Computed values

crystal & method & valence band discontinuity ΔE$_v$ (positive if higher in CsF) [eV] & conduction band discontinuity ΔE$_c$ (positive if higher in CsF) [eV] \\
\hline
CsF(100)/Ba$_3$In$_2$O$_6$(001) interface & r2SCAN+rVV10 with HSE06 band edges & -2.77 & 2.46 \\